DFT results

O4 Rb2 W1 in C2/m, #12, Sr-on-Rb substitution (SrRb), 4i site, fractional coordinates 0.34, 0, 0.26, growth regime where this defect forms most readily; r²SCAN with HSE06 band edges; formation energy at the VBM for charge state +1 -3.87 eV; formation energy at the VBM for charge state 0 1.44 eV; formation energy at the VBM for charge state -1 7.42 eV; formation energy at the VBM for charge state -2 13.87 eV; formation energy at the VBM for charge state -3 20.03 eV
Ba2 Bi1 Mg1 Sb1 in Cmc2₁, #36, Ba-on-Mg antisite defect (BaMg), under the most favorable growth conditions for the defect; r²SCAN+rVV10 with HSE06 band edges; formation energy at the VBM for charge state 0 1.14 eV
wurtz-stannite AgCd₂GaS₄, F-on-S substitution (FS), 4b site (0.23, 0.67, 0.61), under growth conditions most favorable to the defect; r²SCAN with HSE06 band edges; formation energy at the VBM for charge state +1 -0.16 eV; formation energy at the VBM for charge state -1 3.79 eV
Mg1 P2 Si1 in Pna2₁, #33, interstitial Si (Siᵢ), under the most favorable growth conditions for the defect; r²SCAN with HSE06 band edges; formation energy at the VBM for charge state +2 0.72 eV; formation energy at the VBM for charge state +1 2.12 eV; formation energy at the VBM for charge state -1 5.12 eV; formation energy at the VBM for charge state -2 7.35 eV
Nb1 S3 in P2₁/c, #14, Nb vacancy (VNb), 4e site at (0.35, 0.64, 0.32), most favorable growth conditions for the defect; r²SCAN+rVV10 with HSE06 band edges (remark: further charges may be stable); formation energy at the VBM for charge state 0 0.81 eV
O2 Rb1 Sm1 in R3̄m, #166, Ba-on-Rb substitution (BaRb), under the most favorable growth conditions for the defect; r²SCAN with HSE06 band edges (remark: further charges may be stable); formation energy at the VBM for charge state +1 -2.86 eV
λ-PrBO₃, Pr vacancy (VPr), under the most favorable growth conditions for the defect; r²SCAN with HSE06 band edges (remark: further charges may be stable); formation energy at the VBM for charge state +3 6.77 eV; formation energy at the VBM for charge state +1 5.96 eV; formation energy at the VBM for charge state 0 7.67 eV; formation energy at the VBM for charge state -1 7.94 eV; formation energy at the VBM for charge state -2 8.80 eV; formation energy at the VBM for charge state -3 10.89 eV
BaCaGa4O8 in Imm2, Co on Ga's site, in the growth that favours it most; r²SCAN with HSE06 band edges (remark: further charges may be stable); formation energy at the VBM for charge state +2 -1.49 eV; formation energy at the VBM for charge state +1 -1.30 eV; formation energy at the VBM for charge state -1 4.04 eV; formation energy at the VBM for charge state -2 9.85 eV
Be1 Mg1 Se2 in I4̄2d, #122, Be vacancy (VBe), under the most favorable growth conditions for the defect; r²SCAN with HSE06 band edges; formation energy at the VBM for charge state +3 1.55 eV; formation energy at the VBM for charge state -1 2.94 eV; formation energy at the VBM for charge state -2 4.82 eV
rutile SnO₂ in P4₂/mnm, #136, Ni-on-Sn substitution (NiSn), under the most favorable growth conditions for the defect; r²SCAN with HSE06 band edges; formation energy at the VBM for charge state +2 1.71 eV; formation energy at the VBM for charge state +1 2.31 eV; formation energy at the VBM for charge state 0 2.16 eV; formation energy at the VBM for charge state -1 4.14 eV; formation energy at the VBM for charge state -2 6.62 eV
Sc(TeO3)F in Pnna, F vacancy, in the growth that favours it most; r²SCAN with HSE06 band edges (remark: further charges may be stable); formation energy at the VBM for charge state +1 -0.26 eV; formation energy at the VBM for charge state 0 3.27 eV; formation energy at the VBM for charge state -1 6.23 eV
Cd1 N8 Na4 U3 in R3̄m, #166, C-on-N substitution (CN), 6c site (0, 0, 0.23), in equilibrium with the host's decomposition products; r²SCAN with HSE06 band edges (remark: further charges may be stable); formation energy at the VBM for charge state +3 4.08 eV; formation energy at the VBM for charge state +2 4.69 eV; formation energy at the VBM for charge state +1 6.01 eV; formation energy at the VBM for charge state -1 6.45 eV
SrThBr6 in Pmma, Th on Sr's site, in the growth that favours it most; r²SCAN+rVV10 with HSE06 band edges (remark: further charges may be stable); formation energy at the VBM for charge state +2 -6.32 eV; formation energy at the VBM for charge state +1 -3.51 eV
Ag1 In1 Te4 Zn2 in I4̄2m, #121, Zn-on-Ag antisite defect (ZnAg), under the most favorable growth conditions for the defect; r²SCAN+rVV10 with HSE06 band edges; formation energy at the VBM for charge state +1 -0.44 eV; formation energy at the VBM for charge state 0 1.08 eV; formation energy at the VBM for charge state -1 2.99 eV
Br9 Rb1 Ti2 in P2/c, #13, Tb-on-Rb substitution (TbRb), equilibrated with the crystal's decomposition phases; r²SCAN+rVV10 with HSE06 band edges (remark: further charges may be stable); formation energy at the VBM for charge state +2 -1.58 eV; formation energy at the VBM for charge state +1 -0.34 eV; formation energy at the VBM for charge state 0 1.91 eV
cubic antiperovskite Sr₃SnO, O-on-Sn antisite defect (OSn), under the most favorable growth conditions for the defect; r²SCAN+rVV10 with HSE06 band edges (remark: further charges may be stable); formation energy at the VBM for charge state +2 3.26 eV; formation energy at the VBM for charge state +1 2.95 eV